Computed values

SiGe(100) with a NbB overlayer by r2SCAN with HSE06 band edges (remark: this method failed its lab check) => electron barrier 0.60 eV, hole barrier 0.43 eV
MnCuGa (P6<sub>3</sub>/mmc, No. 194) by DFT-PBEsol => elastic constant C13 58.31 GPa, elastic constant C33 273.7 GPa, elastic constant C44 55.68 GPa, largest spin moment on one atom 2.916 μB, Poisson's ratio (Hill average) 0.273, longitudinal speed of sound in a polycrystal 5.264 km/s
Ba<sub>4</sub>Sr<sub>3</sub>Zn (P4/mmm, No. 123) by DFT-r2SCAN => site moments (Zn) 0.13 μB
Ag<sub>2</sub>Zn<sub>2</sub>TeO<sub>6</sub> (C2/m, No. 12), hole transport by HSE06+SOC => Seebeck coefficient at 300 K (doping 1e+18 per cm³) 617 μV/K, Seebeck coefficient at 300 K (doping 1e+19 per cm³) 419 μV/K, Seebeck coefficient at 300 K (doping 1e+20 per cm³) 224 μV/K, Seebeck coefficient at 300 K (doping 1e+21 per cm³) 66 μV/K
Hf5Ru4Al (P4/mmm) by DFT-r2SCAN => absorption of a small sphere in water (400 to 700 nm) 11 μm²/μm³, absorption of a small sphere in water (700 to 1350 nm) 4.5 μm²/μm³
CoTeBr (Pmmn, No. 59), two-dimensional (2D) nanosheet, 2-layer stack by r2SCAN+rVV10 => cleavage energy 0.32 J/m2
La7Pd3 (P63mc), (10-10) surface, ending in La over 2 La by DFT-r2SCAN => work function 2.60 eV
Al<sub>3</sub>NP<sub>2</sub> (P-4m2, No. 115), neutral N-on-P antisite (site 1 of 3), simulation box of 48 atoms by DFT-HSE06 => theoretical widest gap near the Fermi level 1.036 eV, theoretical gap between filled and empty levels 1.036 eV
Sc3NiGa3Sn2 (P-62m) by DFT-r2SCAN => interband ε2 (3 eV) 24, interband ε2 (5 eV) 8.9
Ca3Pd2Zn3 (Cmcm) by DFT-r2SCAN => states at the Fermi level per eV per atom of its element (Ca 3d) 0.47, states at the Fermi level per eV per atom of its element (Pd 4d) 0.12, states at the Fermi level per eV per atom of its element (Zn 3d) 0.006
ScAuO<sub>2</sub> (R-3m, No. 166) by BEEF-vdW => lowest optical phonon at the zone centre (negative if imaginary) 105.8 cm⁻¹
CaEu(OH)<sub>2</sub>Br<sub>2</sub> (P3m1, No. 156) by r2SCAN shifted to the HSE06 gap => onset of direct absorption at 1 per μm 3.35 eV, theoretical onset above band gap 0.71 eV, onset of direct absorption at 10 per μm 3.42 eV, direct absorption at 589 nm 0.00 per μm, efficiency of an ideal solar cell 0.5 μm thick by direct absorption 2.2 %
CaBiTaO<sub>5</sub> (Pbca, No. 61) by r2SCANh => electronic permittivity 4.23, lowest optical vibration at Γ 39 cm⁻¹, highest vibration at Γ, with the longitudinal shift 827 cm⁻¹
ScCo<sub>4</sub>B (P6/mmm, No. 191) by DFT-r2SCAN => volume 11.6 Å³/atom
Ba<sub>2</sub>BiInTe<sub>5</sub> (Cmc2<sub>1</sub>, No. 36) by r2SCAN+rVV10 => electrons per atom (filled shells, Ba 5p) 6.0, band centre from the valence band top (filled shells, Ba 5p) -12.90 eV, electrons per atom (filled shells, Bi 6s) 2.0, band centre from the valence band top (filled shells, Bi 6s) -10.39 eV, electrons per atom (filled shells, Bi 6p) 2.5, electrons per atom (filled shells, In 5s) 1.1
cubic boron arsenide (F-43m, No. 216), Be incorporated on the B sublattice, optimal growth conditions for forming the defect by r2SCAN with HSE06 band edges => formation energy with Fermi level in mid gap 0.42 eV
TaVO<sub>4</sub> (C2/m, No. 12) by DFT-HSE06 => electronic permittivity 4.28, refractive index 2.07, birefringence 0.116, reflectance below the gap 0.121, electronic polarisability 9.58 Å³ per formula unit
Cs2ZnNiF6 (R-3m) by r2SCAN+U => volume 15.9 Å³/atom
ordered VW<sub>0.5</sub>Mo<sub>0.5</sub> (Fm-3m, No. 225) by DFT-r2SCAN => energy of formation -0.10 eV/atom
AcBrClF (R3m) by r2SCAN+rVV10 => layer strain when freed -0.3 %, layer spacing in the crystal 6.59 Å, shortest contact between layers 3.78 Å
CaLa<sub>6</sub>Te<sub>8</sub> (I4/mmm, No. 139), neutral La-site vacancy, simulation box of 30 atoms by TM (remark: doubtful) => density of states within about 0.4 eV of the Fermi level 0.327 states/eV per atom
Zr8Sn (I4/mmm) by DFT-r2SCAN => states at Fermi level with spin-orbit coupling 1.00 per eV per atom
K<sub>2</sub>HfBr<sub>5</sub>I (I4mm, No. 107) by DFT-HSE06 => onset of strong absorption (10 per μm) 4.003 eV, reflectance at 589 nm 10.77 %, refractive index at 589 nm 1.977, extinction coefficient at 589 nm 0.000, refractive index at 193 nm 2.159, extinction coefficient at 193 nm 0.396
Y3ZnAl2 (P4/mmm), Si substituting for Al, 1 in 8 by BEEF-vdW => substitution energy -0.11 eV
ordered HgTe<sub>0.5</sub>Se<sub>0.5</sub> (I-42d, No. 122) by r2SCAN+rVV10 => reflectance (450 nm) 32 %, reflectance (550 nm) 37 %, reflectance (633 nm) 39 %, reflectance (650 nm) 38 %
NaTlSe (Pnma, No. 62) by r2SCAN+rVV10 => energy above hull 8 meV/atom, cohesive energy 2.89 eV/atom, density 6.09 g/cm³, formation energy with spin-orbit coupling -0.800 eV/atom
Co<sub>3</sub>In<sub>7</sub> (Im-3m, No. 229) by DFT-r2SCAN => volume 19.9 Å³/atom
beta-boron oxide (Cmc2<sub>1</sub>, No. 36), self-localized hole by DFT-r2SCAN => trapping energy 1.02 eV, level above valence band 2.66 eV, distortion energy 1.64 eV, hopping barrier 0.51 eV
amorphous Si5Te50S45 by r2SCAN+rVV10 (remark: a learned potential made the glass; this method failed its lab check; its conductivities tend to be low) => Allen-Feldman thermal conductivity at 300 K 0.142 W/(m K), thermal diffusivity at 300 K 0.115 mm²/s
NdNiO<sub>3</sub> (Pnma, No. 62) by r2SCAN+U => permittivity at 633 nm (ε1) 0.97, permittivity at 633 nm (ε2) 3.6
CaYAuZn (P4mm) by DFT-r2SCAN => interband ε2 (3 eV) 8.2, interband ε2 (5 eV) 5.0
Ti2ZnSn (I4/mmm) by DFT-r2SCAN => plasma frequency 4.13 eV, rms Fermi velocity 4.04 ×10⁵ m/s, resistivity times mean free path 12.1 ×10⁻¹⁶ Ω m², lowest plasma frequency 3.81 eV, highest plasma frequency 4.29 eV, resistivity times mean free path along best axis 11.3 ×10⁻¹⁶ Ω m²